Calculated properties

Al$_2$LuO$_6$Y (space group Imm2) by PBEsol -> unit cell volume (Z = 2) 199.8 Å³
Mg$_2$S$_4$Sn (space group I-42m) by SG4 -> unit cell volume (Z = 2) 347.6 Å³
OsSi$_2$V$_5$ (space group P-4m2) by r2SCAN -> unit cell volume (Z = 1) 101.9 Å³
Li$_4$P$_2$SZn$_2$ (space group P-3m1) by r2SCAN+D4 -> unit cell volume 140.5 Å³, number of formula units Z 1
H$_4$PdSr$_2$ (space group I4/mmm) by PBEsol -> unit cell volume (Z = 2) 200.2 Å³
BaO$_{11}$V$_6$ (space group P6$_3$/mmc) by r2SCAN+U, at 300 K with vibrations -> unit cell volume 396.4 Å³, number of atoms in the cell 36
ZrAg5O3 (space group P31m) by r2SCAN -> unit cell volume 138.1 Å³, number of formula units Z 1, volume per atom 15.34 Å³
rocksalt CdS (space group Fm-3m) by MACE-MPA-0+D3(BJ) (machine-learned potential) -> unit cell volume (Z = 4) 160.4 Å³, volume per atom 20.05 Å³
alpha-TiNI (space group Pmmn) by r2SCAN -> unit cell volume (6 atoms) 130.0 Å³
CCo$_2$MgNi (space group P4/mmm) by PBEsol -> unit cell volume (5 atoms) 52.19 Å³, volume per atom 10.44 Å³
CoPtAl2 (space group P21) by SevenNet-l3i5 (machine-learned potential) -> unit cell volume 107.2 Å³, number of formula units Z 2
K2In2BiAs (space group P4/nmm) by r2SCAN+rVV10 -> unit cell volume 408.5 Å³, number of atoms in the cell 12
Cu$_5$Ge$_2$Mn (space group Amm2) by PBEsol (remark: not the ground state) -> unit cell volume 198.0 Å³, number of formula units Z 2
AgCNSe (space group Pnnm) by MACE-MPA-0 (machine-learned potential) -> unit cell volume (Z = 4) 378.6 Å³
C$_5$HfMo$_2$Si$_2$ (space group R3m) by r2SCAN -> unit cell volume (hexagonal axes) 373.2 Å³, number of atoms in the cell 30
H$_3$NaZn (space group Pm-3m) by PBE -> unit cell volume (Z = 1) 50.04 Å³
AlCs$_2$ScTe$_4$ (space group C2) by r2SCAN -> unit cell volume (Z = 2) 701.3 Å³
SbSn (space group Immm) by PBE -> unit cell volume (4 atoms) 118.6 Å³
AlN$_7$Sc$_4$Y$_2$ (space group I4mm) by PBEsol -> unit cell volume (28 atoms) 332.9 Å³
InO$_7$ScSi$_2$ (space group C2) by LDA -> unit cell volume (22 atoms) 251.7 Å³, volume per atom 11.44 Å³
Ag$_2$BaS$_2$ (space group I4/mmm) by PBEsol -> unit cell volume (10 atoms) 215.5 Å³
InPtTi (space group P-62m) by r2SCAN -> unit cell volume (9 atoms) 158.3 Å³
Ca$_4$O$_{10}$Zr$_3$ (space group I4/mmm) by rigid-ion Morse (force field) -> unit cell volume 484.4 Å³, number of formula units Z 2
BiCdPt (space group F-43m) by r2SCAN+rVV10 -> unit cell volume (12 atoms) 277.7 Å³